{"formula": "Ag4Bi3GeTe8", "sg": "R-3m", "xc": "r2SCAN+rVV10", "optical absorption per unit volume of a small spherical particle in water between 400 and 700 nm [μm²/μm³]": 6.0, "optical absorption per unit volume of a small spherical particle in water between 700 and 1350 nm [μm²/μm³]": 0.85}
{"formula": "Y3Pd8In", "sg": "R3m", "xc": "r²SCAN", "optical absorption per unit volume of a small spherical particle in water between 400 and 700 nm [μm²/μm³]": 16, "optical absorption per unit volume of a small spherical particle in water between 700 and 1350 nm [μm²/μm³]": 5.3}
{"formula": "CaNi4Ga4", "sg": "P42/nmc", "xc": "r²SCAN", "optical absorption per unit volume of a small spherical particle in water between 400 and 700 nm [μm²/μm³]": 20, "optical absorption per unit volume of a small spherical particle in water between 700 and 1350 nm [μm²/μm³]": 6.0}
{"formula": "Ti2TaAlC2", "sg": "P63/mmc", "xc": "r²SCAN", "optical absorption per unit volume of a small spherical particle in water between 400 and 700 nm [μm²/μm³]": 13, "optical absorption per unit volume of a small spherical particle in water between 700 and 1350 nm [μm²/μm³]": 4.8}
{"formula": "CaPt2Cu3", "sg": "P6/mmm", "xc": "r²SCAN", "optical absorption per unit volume of a small spherical particle in water between 400 and 700 nm [μm²/μm³]": 22, "optical absorption per unit volume of a small spherical particle in water between 700 and 1350 nm [μm²/μm³]": 6.0}
{"formula": "VSe2", "sg": "R-3m", "xc": "r2SCAN+rVV10", "optical absorption per unit volume of a small spherical particle in water between 400 and 700 nm [μm²/μm³]": 15, "optical absorption per unit volume of a small spherical particle in water between 700 and 1350 nm [μm²/μm³]": 3.5}
{"formula": "Ag2Au4Zn3", "sg": "C2/m", "xc": "r²SCAN", "optical absorption per unit volume of a small spherical particle in water between 400 and 700 nm [μm²/μm³]": 22, "optical absorption per unit volume of a small spherical particle in water between 700 and 1350 nm [μm²/μm³]": 1.6}
{"formula": "Cs3Tl2I2Br5", "sg": "I4/mmm", "xc": "r2SCAN+rVV10", "optical absorption per unit volume of a small spherical particle in water between 400 and 700 nm [μm²/μm³]": 8.3, "optical absorption per unit volume of a small spherical particle in water between 700 and 1350 nm [μm²/μm³]": 6.4}
{"formula": "Sc8Ge3SiTe4", "sg": "R-3m", "xc": "r²SCAN", "optical absorption per unit volume of a small spherical particle in water between 400 and 700 nm [μm²/μm³]": 14, "optical absorption per unit volume of a small spherical particle in water between 700 and 1350 nm [μm²/μm³]": 4.6}
{"formula": "SrLaIr2Ga2", "sg": "P-3m1", "xc": "r²SCAN", "optical absorption per unit volume of a small spherical particle in water between 400 and 700 nm [μm²/μm³]": 17, "optical absorption per unit volume of a small spherical particle in water between 700 and 1350 nm [μm²/μm³]": 5.8}
{"formula": "Ta2MnB2", "sg": "Immm", "xc": "r²SCAN", "optical absorption per unit volume of a small spherical particle in water between 400 and 700 nm [μm²/μm³]": 14, "optical absorption per unit volume of a small spherical particle in water between 700 and 1350 nm [μm²/μm³]": 4.5}
{"formula": "CoRuGaAl", "sg": "F-43m", "xc": "r²SCAN", "optical absorption per unit volume of a small spherical particle in water between 400 and 700 nm [μm²/μm³]": 18, "optical absorption per unit volume of a small spherical particle in water between 700 and 1350 nm [μm²/μm³]": 7.1}
{"formula": "Ba2Ca2BiSbN", "sg": "I4mm", "xc": "r2SCAN+rVV10", "optical absorption per unit volume of a small spherical particle in water between 400 and 700 nm [μm²/μm³]": 7.7, "optical absorption per unit volume of a small spherical particle in water between 700 and 1350 nm [μm²/μm³]": 13}
{"formula": "Ag5Al6", "sg": "C2/m", "xc": "r²SCAN", "optical absorption per unit volume of a small spherical particle in water between 400 and 700 nm [μm²/μm³]": 7.3, "optical absorption per unit volume of a small spherical particle in water between 700 and 1350 nm [μm²/μm³]": 2.0}
{"formula": "LaCoCuAl5", "sg": "Imm2", "xc": "r²SCAN", "optical absorption per unit volume of a small spherical particle in water between 400 and 700 nm [μm²/μm³]": 13, "optical absorption per unit volume of a small spherical particle in water between 700 and 1350 nm [μm²/μm³]": 5.6}
{"formula": "VPt7", "sg": "I4/mmm", "xc": "r²SCAN", "optical absorption per unit volume of a small spherical particle in water between 400 and 700 nm [μm²/μm³]": 10, "optical absorption per unit volume of a small spherical particle in water between 700 and 1350 nm [μm²/μm³]": 2.3}
{"formula": "Ca19Ag8N7", "sg": "Fm-3m", "xc": "r²SCAN", "optical absorption per unit volume of a small spherical particle in water between 400 and 700 nm [μm²/μm³]": 28, "optical absorption per unit volume of a small spherical particle in water between 700 and 1350 nm [μm²/μm³]": 10}
{"formula": "LiPt", "sg": "P-6m2", "xc": "r²SCAN", "optical absorption per unit volume of a small spherical particle in water between 400 and 700 nm [μm²/μm³]": 18, "optical absorption per unit volume of a small spherical particle in water between 700 and 1350 nm [μm²/μm³]": 4.3}
{"formula": "TlCuZrTeS2", "sg": "Cmcm", "xc": "r2SCAN+rVV10", "optical absorption per unit volume of a small spherical particle in water between 400 and 700 nm [μm²/μm³]": 11, "optical absorption per unit volume of a small spherical particle in water between 700 and 1350 nm [μm²/μm³]": 1.2}
{"formula": "ScRh4Al3", "sg": "P4/mmm", "xc": "r²SCAN", "optical absorption per unit volume of a small spherical particle in water between 400 and 700 nm [μm²/μm³]": 15, "optical absorption per unit volume of a small spherical particle in water between 700 and 1350 nm [μm²/μm³]": 6.0}
{"formula": "TiIr", "sg": "P4/mmm", "xc": "r²SCAN", "optical absorption per unit volume of a small spherical particle in water between 400 and 700 nm [μm²/μm³]": 8.2, "optical absorption per unit volume of a small spherical particle in water between 700 and 1350 nm [μm²/μm³]": 5.2}
{"formula": "Zr3Rh2IrZn3", "sg": "P-62m", "xc": "r²SCAN", "optical absorption per unit volume of a small spherical particle in water between 400 and 700 nm [μm²/μm³]": 13, "optical absorption per unit volume of a small spherical particle in water between 700 and 1350 nm [μm²/μm³]": 5.6}
{"formula": "ordered LaSe0.5S0.5", "sg": "R-3m", "xc": "r2SCAN+rVV10", "optical absorption per unit volume of a small spherical particle in water between 400 and 700 nm [μm²/μm³]": 39, "optical absorption per unit volume of a small spherical particle in water between 700 and 1350 nm [μm²/μm³]": 11}
{"formula": "Ba3Cu3Zn8", "sg": "Immm", "xc": "r²SCAN", "optical absorption per unit volume of a small spherical particle in water between 400 and 700 nm [μm²/μm³]": 22, "optical absorption per unit volume of a small spherical particle in water between 700 and 1350 nm [μm²/μm³]": 6.4}